crystal & space group & theory & absorption of a small sphere in water (400 to 700 nm) [μm²/μm³] & absorption of a small sphere in water (700 to 1350 nm) [μm²/μm³] \\
\hline
Mg6IrGa2 & P-62m & DFT-r2SCAN & 14 & 3.3 \\